B2 ruthenium aluminide, +0.75% equibiaxial strain in (110) / r2SCAN / minimum optical phonon frequency ω_min at the Γ point (imaginary modes negative) 308.4 1/cm
trigonal bismuth sulfoiodide (P3m1, No. 156) / vdW-DF3-opt1 / minimum optical phonon frequency ω_min at the Γ point (imaginary modes negative) 66.38 1/cm
rhombohedral Al1 As3 Ga4 P2 (R3m, No. 160) / GFN1-xTB (tight binding) / minimum optical phonon frequency ω_min at the Γ point (imaginary modes negative) 39.09 1/cm
tetragonal Co1 Pt8 (I4/mmm, No. 139) / MEAM (force field) / minimum optical phonon frequency ω_min at the Γ point (imaginary modes negative) 101.2 1/cm
rhombohedral Ga1 In3 Se4 (R3m, No. 160), uniaxial strain ∥ [11-20]: -0.8% / MACE-MPA-0+D3(BJ) (machine-learned potential) / minimum optical phonon frequency ω_min at the Γ point (imaginary modes negative) 17.70 1/cm
rhombohedral Au2 Cu1 Ge4 (R-3m, No. 166) / PET-OMat-S (machine-learned potential) / minimum optical phonon frequency ω_min at the Γ point (imaginary modes negative) 23.30 1/cm
tetragonal Ag1 C1 Cu1 Y2 (P4/mmm, No. 123) / optB88-vdW / minimum optical phonon frequency ω_min at the Γ point (imaginary modes negative) 65.50 1/cm
orthorhombic Cs1 H1 O1 (Cmc2_1, No. 36), -3% equibiaxial strain in (001) / MACE-MPA-0 (machine-learned potential) / minimum optical phonon frequency ω_min at the Γ point (imaginary modes negative) 52.35 1/cm
cubic Cu2 In1 Sc1 (Fm-3m, No. 225), fixed GdCu2In cell / PBEsol / minimum optical phonon frequency ω_min at the Γ point (imaginary modes negative) 81.14 1/cm
orthorhombic Pd3 S1 (Cmcm, No. 63) / HSE06 / minimum optical phonon frequency ω_min at the Γ point (imaginary modes negative) 72.27 1/cm
In2Al2SbAs3 (P-4m2), +0.75% uniaxial strain along [001] / r2SCAN / minimum optical phonon frequency ω_min at the Γ point (imaginary modes negative) 39.77 1/cm
cubic Cu3 V1 (Fm-3m, No. 225) / SevenNet-l3i5 (machine-learned potential) / minimum optical phonon frequency ω_min at the Γ point (imaginary modes negative) 170.6 1/cm
hexagonal Sc2 Se1 Te1 (P-6m2, No. 187) / PBEsol / minimum optical phonon frequency ω_min at the Γ point (imaginary modes negative) 136.0 1/cm / ρab (phonon-limited, 300 K) 50.40 μΩ·cm / phonon-limited resistivity along the c axis at 300 K 38.86 μΩ·cm / electron-phonon mass enhancement parameter λ 0.315 / mean free path of electrons at 300 K 4.818 nm
orthorhombic chlorine (Cmce, No. 64), 6 GPa / r2SCAN+D3(BJ) / minimum optical phonon frequency ω_min at the Γ point (imaginary modes negative) 74.33 1/cm
NbSi2 (Cmcm) / HSE06 / minimum optical phonon frequency ω_min at the Γ point (imaginary modes negative) 112.5 1/cm
cubic Co1 Mn2 Sn1 (F-43m, No. 216), uniaxial strain ∥ [111]: +1.2% / MACE-MPA-0 (machine-learned potential) / minimum optical phonon frequency ω_min at the Γ point (imaginary modes negative) 142.4 1/cm